Calculated properties

- Mg$_{2}$VO$_{4}$ (I4$_{1}$/amd, tetragonal): r2SCAN meta-GGA energy of formation -2.81 eV/atom
- Cs$_{2}$CdSiSe$_{4}$ (C2/c, monoclinic): r2SCAN+rVV10 energy of formation -1.07 eV/atom
- TaNiCu (P$\bar{6}$m2, hexagonal): r2SCAN meta-GGA energy of formation -0.10 eV/atom
- TiPt2 (Immm): r2SCAN meta-GGA energy of formation -0.95 eV/atom
- BiCoIrO$_{6}$ (P4$_{2}$nm, tetragonal): r2SCAN+U energy of formation -1.08 eV/atom
- CaEuAuAs (F-43m): r2SCAN meta-GGA energy of formation -1.11 eV/atom
- Ca$_{3}$Sc$_{4}$O$_{9}$ (R3, rhombohedral): vdW-DF-C09 (remark: doubtful: it includes the strain energy of another functional's geometry) energy of formation -3.63 eV/atom
- Sc$_{4}$HfN$_{5}$ (R$\bar{3}$m, rhombohedral): r2SCAN meta-GGA energy of formation -2.17 eV/atom
- MgTi$_{3}$N (Pm$\bar{3}$m, cubic): HSE06 hybrid DFT (remark: doubtful: it includes the strain energy of another functional's geometry) energy of formation -0.74 eV/atom
- Zr$_{3}$CuAuIn (P4/mmm, tetragonal), 1/1 superlattice: BEEF-vdW energy of formation -0.27 eV/atom
- VBr2Cl (Cmcm): r2SCAN+U+rVV10 energy of formation -1.16 eV/atom
- Ba$_{2}$Au$_{2}$In (P4/mbm, tetragonal): r2SCAN meta-GGA energy of formation -0.71 eV/atom
- MgFeO(BO3) (Pnma): r2SCAN+U energy of formation -2.48 eV/atom
- ZrSi5N8 (R-3m): PET-MAD-S 1.6+D3(BJ) (machine-learned potential) energy of formation -1.08 eV/atom
- TlSn2Cl6 (C2/m): r2SCAN+rVV10 energy of formation -1.14 eV/atom
- Hf$_{6}$CoPd$_{2}$ (Amm2, orthorhombic): DFT (PBEsol) energy of formation -0.37 eV/atom
- MgSc$_{2}$Zr$_{2}$N$_{5}$ (Immm, orthorhombic): r2SCAN meta-GGA energy of formation -1.93 eV/atom
- Zr$_{5}$Ge$_{2}$Bi$_{2}$ (Cmce, orthorhombic): r2SCAN+rVV10 energy of formation -0.74 eV/atom
- Ca$_{48}$Ge$_{7}$SiO$_{64}$ (Fm$\bar{3}$m, cubic): r2SCAN meta-GGA energy of formation -2.97 eV/atom
- Nd$_{4}$InSbS$_{9}$ (P4$_{3}$2$_{1}$2, tetragonal): r2SCAN+rVV10 energy of formation -1.81 eV/atom
- (SF3)(BF4) (P23): r2SCAN+rVV10 energy of formation -2.37 eV/atom; vs measured: (SF3)(BF4) (phase not stated): formation enthalpy = -2025 kJ/mol (298 K)
- Ta$_{3}$Ru$_{4}$Zn (Pmmm, orthorhombic): r2SCAN meta-GGA energy of formation -0.43 eV/atom
- Zr$_{2}$FeCo (P4/mmm, tetragonal): r2SCAN meta-GGA energy of formation -0.18 eV/atom
- Pt$_{3}$In$_{2}$ (Pnma, orthorhombic): r2SCAN meta-GGA energy of formation -0.54 eV/atom
- HfZrSi$_{2}$ (Pmc2$_{1}$, orthorhombic): r2SCAN meta-GGA energy of formation -0.92 eV/atom
- NpTe$_{2}$ (P4/nmm, tetragonal): MACE-MPA-0 (machine-learned potential) energy of formation -0.68 eV/atom
- RbAg2AsS4 (I222): r2SCAN+rVV10 energy of formation -0.46 eV/atom
- YAgUS$_{4}$ (Imma, orthorhombic): r2SCAN+rVV10 energy of formation -1.63 eV/atom
- RbCd$_{4}$P$_{2}$As (R$\bar{3}$m, rhombohedral): MACE-MPA-0 (machine-learned potential) energy of formation -0.22 eV/atom
- YMg$_{9}$Pd$_{2}$ (I4$_{1}$/amd, tetragonal): r2SCAN meta-GGA energy of formation -0.26 eV/atom
- YMnNiGe2 (P4/nmm): r2SCAN meta-GGA energy of formation -0.66 eV/atom
- Ti$_{6}$C$_{5}$O (C2/m, monoclinic): LAK (remark: doubtful: it includes the strain energy of another functional's geometry) energy of formation -1.30 eV/atom